Simulation summary

r²SCAN gives Sr₄SiSe₂ [C2/m] an energy of formation of -1.50 eV/atom.

r²SCAN gives YSc₂MgAu₄ [R-3m] a bulk modulus of 95 GPa.

r²SCAN gives an Y₃Cu₂Al₉(121) slab [Immm] a work function of 4.13 eV.

HSE gives SrAl₂Sb₂O₇ [R32] a calculated band gap of 4.38 eV.

r2SCAN+D3(BJ) gives neutral antisite Se on the In sublattice (SeIn) (site 1 of 3) in a sheet of In₇GaSe₈ (simulation box of 32 atoms) (remark: doubtful) an electron affinity of 5.47 eV.

PET-OMat-S+D3(BJ) (machine-learned potential) gives neutral antisite Se on the Te sublattice (SeTe) (3-fold site) in Te₂Se [R3m] (48-atom host supercell, Te-rich regime) a defect formation energy of -0.16 eV.

r2SCAN+rVV10 gives SnGeSe₃ [P2₁/c] an electron mass within layers of 0.57 m_e, an electron density of states mass of 0.58 m_e, an effective density of conduction states at 300 K of 1.1e+19 per cm³, a distance to the next conduction band of 0.27 eV, a hole mass of 0.88 m_e and a hole mass within layers of 0.69 m_e.

G0W0@r2SCAN gives Ag₂HgZn₂ [P4/mbm] a lifetime of electrons at 2 eV by G0W0 of 19.2 fs, an inelastic mean free path of electrons at 2 eV by G0W0 of 21.5 nm, an inelastic mean free path of electrons at 5 eV by G0W0 of 4.4 nm, a lifetime of holes at 2 eV by G0W0 of 13.4 fs and an inelastic mean free path of holes at 2 eV by G0W0 of 14.5 nm.

r²SCAN gives Ga2GeSe [I-42d] a bulk modulus of 60 GPa.

SOGGA gives Ta₃CrAl₂C₂ [P3m1] (+3% biaxial (0001) strain at constant perpendicular cell length) a density of states within about 0.2 eV of the Fermi level of 0.483 states/eV per atom, an energy relative to the unstrained cell of 33.28 meV/atom and a mean in-plane stress, positive in tension of 12.29 GPa.

r²SCAN gives SrCuSn₃ [Cmcm] a reflectance (450 nm) of 53 %, a reflectance (550 nm) of 61 %, a reflectance (633 nm) of 63 % and a reflectance (650 nm) of 63 %.

r²SCAN gives a ThFe₂Ge₂(116) slab [I4/mmm] a work function of 3.81 eV.